We ran DFT (PBE) on MnCo2Pd [No. 99] (remark: another spin order may be lower) and found that its net magnetic moment is 7.37 μB/formula unit.
When FeAsO4 [No. 152] is calculated with r2SCAN+U, the net magnetic moment is 0.00 μB/formula unit.
We ran r2SCAN+rVV10 on RbBa2AlTe4 [No. 62] and found that its net magnetic moment is 0.00 μB/formula unit.
We ran r2SCAN meta-GGA on Sr3CoON2 [No. 123] and found that its net magnetic moment is 0.00 μB/formula unit.
When Ni3Pt7Si [No. 63] is calculated with r2SCAN meta-GGA (remark: the magnetic order is undecided), the net magnetic moment is 0.00 μB/formula unit.
We ran DFT-LDA on alpha-TiCl3 [No. 148] and found that its net magnetic moment is 1.00 μB/formula unit.
When TbNiSi3 [No. 65] is calculated with r2SCAN meta-GGA (remark: 4f moments left out), the net magnetic moment is 0.00 μB/formula unit.
When AuTi5N4 [No. 166] is calculated with r2SCAN meta-GGA, the net magnetic moment is 0.00 μB/formula unit.
When RbCaUI6 [P-31c] is calculated with r2SCAN+U, the net magnetic moment is 3.00 μB/formula unit.
When Ge2VSbSe5 [No. 156] is calculated with rVV10 (remark: another spin order may be lower), the net magnetic moment is 2.00 μB/formula unit.
We ran r2SCAN meta-GGA on ScZr2In [No. 123] and found that its net magnetic moment is 0.00 μB/formula unit.
We ran r2SCAN meta-GGA on HfFe6Ga6 [C2/m] and found that its net magnetic moment is 13.55 μB/formula unit.
We ran r2SCAN+rVV10 on NaRaF3 [No. 167] and found that its net magnetic moment is 0.00 μB/formula unit.
When ZrWCoSi2 [No. 119] is calculated with BEEF-vdW (remark: another spin order may be lower), the net magnetic moment is 1.26 μB/formula unit.
When Cd2CrMnF10 [No. 14] is calculated with PBE+U (remark: another spin order may be lower), the net magnetic moment is 7.0 μB/formula unit.
We ran r2SCAN+U on Fe3(PO4)2 [No. 14] and found that its net magnetic moment is 0.00 μB/formula unit.